When tetragonal Zn4Au3Ir (P4/mmm) is calculated with r²SCAN, the bare conduction-electron plasma energy Ep is 6.76 eV, the lowest principal unscreened plasma frequency is 5.68 eV, the localized surface plasmon resonance quality factor −ε1/ε2 at 633 nm is 1.1, the solar absorptance of an opaque sample is 26 %, the visible light transmittance of a 10 nm film is 30 % and the hyperbolic bandwidth is 0.00 eV.
We ran r²SCAN on MgRh3 (Imm2) and found that its bare conduction-electron plasma energy Ep is 5.57 eV, its lowest principal unscreened plasma frequency is 3.72 eV, its lowest plasmon frequency is 8.65 eV, its localized surface plasmon resonance quality factor −ε1/ε2 at 633 nm is 0.46, its solar absorptance of an opaque sample is 27 % and its visible light transmittance of a 10 nm film is 13 %.
We ran GW (G0W0 from r2SCAN) on Al2Te2BrI (P1) and found that its computed band gap Eg is 3.70 eV.
We ran r²SCAN on monoclinic CuAgF4 (P21/c) and found that its energy above hull (E_hull) is 12 meV per atom, its cohesive energy Ec is 3.29 eV atom⁻¹ and its mass density is 5.26 g/cm³.
We ran r2SCAN+rVV10 on monoclinic AlRbS3 (Cc) and found that its ΔE(VB1–VB2) is 0.26 eV.
When monoclinic InCoKCl6 (C2) is calculated with HSE06, the computed minimum direct energy gap is 4.50 eV.
We ran r²SCAN on orthorhombic VNb2Si6 (C222) and found that its C_abs/V of a small sphere in water (400–700 nm) is 7.5 μm²/μm³ and its C_abs/V of a small sphere in water (700–1350 nm) is 3.0 μm²/μm³.
We ran r²SCAN on Zr2FeNiSb2 (I-42d) and found that its bulk modulus B0 is 141 GPa.
When C10H6Cd2O10 (C2/c) is calculated with r2SCAN+rVV10, the electron effective mass is 3.70 m₀.
We ran GGA-PBEsol on a sheet of Pb2SeTe (remark: doubtful) and found that its E_vac − E_CBM is 3.51 eV.
When tetragonal Al2Ni4TiHf (P4/mmm) is calculated with r²SCAN, the unscreened plasma frequency is 4.40 eV, the square root of the mean-square Fermi velocity is 3.77 ×10⁵ m/s, the ρ·λ is 9.93 ×10⁻¹⁶ Ω m², the smallest principal plasma frequency is 4.36 eV, the maximum plasma energy ħω_p is 4.42 eV and the electrical resistivity times electron mean free path (ρ·λ) for transport along the best axis is 9.70 ×10⁻¹⁶ Ω m².
When TiCr5 (Cmmm) is calculated with r²SCAN, the L* value is 77, the redness (a*) is 3, the yellowness (b*) is 2 and the chroma (C*ab) is 3.
We ran PBEsol with spin–orbit coupling on L12 ZrIr3 (Pm-3m) and found that its electron–phonon coupling constant λ is 0.37, its relative contribution of the three lowest phonon branches to λ is 29 %, its critical temperature for superconductivity is 0.17 K, its superconducting critical temperature Tc (anisotropic calculation) is 0.27 K, its Tc^McMillan is 0.20 K and its critical temperature Tc estimated with the Allen–Dynes equation is 0.20 K.
We ran r2SCAN+rVV10 on hexagonal NiY6Sb2 (P-62m) and found that its Y–Ni nearest-neighbor distance is 2.83 angstrom and its Y–Sb nearest-neighbor distance is 3.23 angstrom.
When Fm-3m Al(100) on Pm-3m SrZrO3(100) is calculated with r2SCAN+rVV10 (remark: this method failed a lab check: work of separation), the work of separation is 1.34 J/m^2.
We ran r²SCAN on tetragonal Pt2VMg (P4/mmm) and found that its V 3d partial density of states at the Fermi level per eV per V atom is 0.95 and its Pt 5d partial density of states at the Fermi level per eV per Pt atom is 0.21.
When tetragonal Ti2Ca2BaH14 (I4/mmm) is calculated with DD-PBE0, the computed maximum gap around the Fermi energy is 2.766 eV and the computed electronic gap between occupied and empty levels is 2.766 eV.
We ran r²SCAN on a substitutional aluminum impurity at the zinc site (Al_Zn) in cubic ZnTe (zinc telluride) (F-43m) (remark: at or just beyond a band edge in HSE06) and found that its (+/−) level relative to the valence band maximum is 1.94 eV.
We ran r²SCAN on orthorhombic Ga2Ti5P2 (Cmce) and found that its Im ε_inter at ħω = 3 eV is 15 and its Im ε_inter at ħω = 5 eV is 11.
When a cadmium self-interstitial (Cd_i) in orthorhombic Cd3MgO4 (Pmmm) (growth conditions most conducive to defect formation) is calculated with r2SCAN with HSE06 band edges (remark: further charges may be stable), the formation energy at the VBM for charge state 0 is 3.23 eV.
When the (11-1) surface of BaSb2F8 (C2/m) (ending in F over 2 F, from the bulk band edges) is calculated with HSE06, the VBM depth below vacuum is 7.70 eV.
We ran r²SCAN on orthorhombic NbTa2C3 (Cmcm) and found that its electronic density of states near the Fermi level (within about 0.4 eV) is 0.303 states/eV per atom.
We ran r²SCAN on tetragonal Bi4Pd15La (P4/mmm) and found that its N(EF) is 0.53 per eV per atom.
We ran r²SCAN on triclinic V2O5 (vanadia) (P-1) and found that its bulk modulus B0 is 55 GPa. In experiments on V2O5 (Pmmn), the bulk modulus is 50 GPa.